DFT-r2SCAN gives C15 Laves phase CeIr2 a states at the Fermi level of 1.36 per eV per atom. DFT-r2SCAN gives Mg2Pd3In [P-3m1] a states at the Fermi level of 0.36 per eV per atom. DFT-r2SCAN predicts that Al2 Fe2 Ir1 Mn2 Pt1 [P-4m2] has a states at the Fermi level of 0.41 per eV per atom. DFT-r2SCAN predicts that Ba2IrO4 [I41/acd] has a states at the Fermi level of 0.33 per eV per atom. DFT-r2SCAN gives Al5 Ba2 Zn1 [Cmcm] a states at the Fermi level of 0.44 per eV per atom. DFT-r2SCAN gives Fe4GaAl3 [Pmmm] a states at the Fermi level of 0.22 per eV per atom. DFT-r2SCAN gives Au1 Cu4 Pd7 [P-3m1] a states at the Fermi level of 0.69 per eV per atom. r2SCAN+rVV10 predicts that Cd1 Eu3 O1 [Pm-3m] has a states at the Fermi level of 1.25 per eV per atom.